When Fr2NaAsBr6 (Fm-3m) is calculated with r2SCAN+rVV10, the nearest neighbours (As–Br) is 2.65 Å, the nearest neighbours (Na–Br) is 2.88 Å and the nearest neighbours (Fr–Br) is 3.91 Å.